Calculations on the cubic MgAl2O4(110)/tetragonal MnF2(100) heterojunction with r2SCAN+rVV10 with HSE06 band edges yield a valence band offset of MgAl2O4 with respect to MnF2 of -0.77 eV and a conduction band offset of MgAl2O4 with respect to MnF2 of 1.68 eV.

With r2SCAN+rVV10 with HSE06 band edges, we obtain for the cubic NaF(100)/zinc-blende AgI(100) heterojunction a valence band offset of NaF with respect to AgI of -3.09 eV and a conduction band offset of NaF with respect to AgI of 3.47 eV.

With r2SCAN+rVV10 with HSE06 band edges, we obtain for the cubic PtP2(110)/cubic ScPdSb(110) heterojunction a valence band offset of PtP2 with respect to ScPdSb of -0.84 eV and a conduction band offset of PtP2 with respect to ScPdSb of 0.52 eV.

With r2SCAN+rVV10 with HSE06 band edges, we obtain for the tetragonal CuAlS2(101)/tetragonal Pb2ZrTiO6(100) [perovskite (110)] heterojunction a valence band offset of CuAlS2 with respect to Pb2ZrTiO6 of 1.73 eV.

With r2SCAN+rVV10 with HSE06 band edges, we obtain for the cubic GaAs(110)/double perovskite Ca3WO6(001) heterojunction, coincidence cell 4 a valence band offset of GaAs with respect to Ca3WO6 of 3.16 eV and a conduction band offset of GaAs with respect to Ca3WO6 of -0.150 eV.

Calculations on R-3m NaInSe2(10-14) on Fm-3m Li2Te(111) with r2SCAN+rVV10 with HSE06 band edges yield a valence band offset of NaInSe2 with respect to Li2Te of -0.66 eV and a conduction band offset of NaInSe2 with respect to Li2Te of -1.80 eV.

With r2SCAN+rVV10 with HSE06 band edges, we obtain for the orthorhombic MoO3(100)/cubic AlP(110) heterojunction a valence band offset of MoO3 with respect to AlP of -2.02 eV and a conduction band offset of MoO3 with respect to AlP of -1.09 eV.

Calculations on the cubic CuCl(110)/tetragonal BAsO4(100) heterojunction with r2SCAN+rVV10 with HSE06 band edges yield a valence band offset of CuCl with respect to BAsO4 of 5.40 eV and a conduction band offset of CuCl with respect to BAsO4 of 1.02 eV.

Calculations on the cubic K2O(110)/tetragonal SrO2(001) heterojunction with r2SCAN+rVV10 with HSE06 band edges yield a valence band offset of K2O with respect to SrO2 of 1.27 eV and a conduction band offset of K2O with respect to SrO2 of -0.224 eV.

Calculations on P63mc ZnS(0001)A [4H polytype] on R-3m TlErS2(0001) with r2SCAN+rVV10 with HSE06 band edges (remark: 4f levels left out) yield a valence band offset of ZnS with respect to TlErS2 of -1.78 eV and a conduction band offset of ZnS with respect to TlErS2 of -0.15 eV.

Calculations on the tetragonal RbAlF4(100)/hexagonal GaN(10-10) heterojunction with r2SCAN+rVV10 with HSE06 band edges yield a valence band offset of RbAlF4 with respect to GaN of -3.38 eV and a conduction band offset of RbAlF4 with respect to GaN of 3.08 eV.

Calculations on R-3m CuGaO2(01-12) on Pnma LaYO3(100) with r2SCAN+rVV10 with HSE06 band edges yield a valence band offset of CuGaO2 with respect to LaYO3 of 1.34 eV and a conduction band offset of CuGaO2 with respect to LaYO3 of -2.57 eV.

With r2SCAN+rVV10 with HSE06 band edges, we obtain for the β-TeO3(01-12)/hexagonal GaN(10-10) heterojunction a valence band offset of TeO3 with respect to GaN of -1.83 eV and a conduction band offset of TeO3 with respect to GaN of -1.88 eV.

Calculations on the tetragonal Ba2ZnN2(110)/TiO2(110) (P42/mnm) heterojunction with r2SCAN+rVV10 with HSE06 band edges yield a valence band offset of Ba2ZnN2 with respect to TiO2 of 2.51 eV and a conduction band offset of Ba2ZnN2 with respect to TiO2 of 0.323 eV.

Calculations on the rhombohedral NaErS2(10-14)/cubic VFeSb(110) heterojunction with r2SCAN+rVV10 with HSE06 band edges (remark: 4f levels left out) yield a valence band offset of NaErS2 with respect to VFeSb of -1.77 eV and a conduction band offset of NaErS2 with respect to VFeSb of -0.08 eV.

Calculations on Pbam Ca2SnO4(101) on P212121 Ag2GeO3(001) with r2SCAN+rVV10 with HSE06 band edges yield a valence band offset of Ca2SnO4 with respect to Ag2GeO3 of -0.988 eV and a conduction band offset of Ca2SnO4 with respect to Ag2GeO3 of 2.25 eV.

Calculations on the tetragonal InGaSb2(100) [zincblende (110)]/orthorhombic GeSe(100) heterojunction with r2SCAN+rVV10 with HSE06 band edges yield a valence band offset of InGaSb2 with respect to GeSe of 0.32 eV and a conduction band offset of InGaSb2 with respect to GeSe of -0.90 eV.

Calculations on the rhombohedral MoS2(0001)/rhombohedral Al2O3(0001) heterojunction with r2SCAN+rVV10 with HSE06 band edges yield a valence band offset of MoS2 with respect to Al2O3 of 1.40 eV and a conduction band offset of MoS2 with respect to Al2O3 of -5.38 eV.

Calculations on the orthorhombic Pb3O4(100)/tetragonal AlInAs2(100) [zincblende (110)] heterojunction with r2SCAN+rVV10 with HSE06 band edges yield a valence band offset of Pb3O4 with respect to AlInAs2 of -0.34 eV and a conduction band offset of Pb3O4 with respect to AlInAs2 of 0.00 eV.

Calculations on the monoclinic Cu2SiSe3(010)/orthorhombic perovskite NaMgF3(001) heterojunction with r2SCAN+rVV10 with HSE06 band edges yield a valence band offset of Cu2SiSe3 with respect to NaMgF3 of 6.36 eV and a conduction band offset of Cu2SiSe3 with respect to NaMgF3 of -1.84 eV.

With r2SCAN+rVV10 with HSE06 band edges, we obtain for the cubic InP(110)/cubic InSb(110) heterojunction a valence band offset of InP with respect to InSb of -0.599 eV and a conduction band offset of InP with respect to InSb of 0.694 eV.

Calculations on the cubic SrTe(100)/tetragonal Ga2AsP(100) [zincblende (110)] heterojunction with r2SCAN+rVV10 with HSE06 band edges yield a valence band offset of SrTe with respect to Ga2AsP of -0.192 eV and a conduction band offset of SrTe with respect to Ga2AsP of 0.246 eV.

Calculations on the cubic SrF2(110)/cubic La2O3(110) heterojunction with r2SCAN+rVV10 with HSE06 band edges yield a valence band offset of SrF2 with respect to La2O3 of -3.32 eV and a conduction band offset of SrF2 with respect to La2O3 of 0.845 eV.

Calculations on the chalcopyrite-type CuPN2(100)/orthorhombic MgB4(100) heterojunction with r2SCAN+rVV10 with HSE06 band edges yield a valence band offset of CuPN2 with respect to MgB4 of -2.01 eV and a conduction band offset of CuPN2 with respect to MgB4 of 0.60 eV.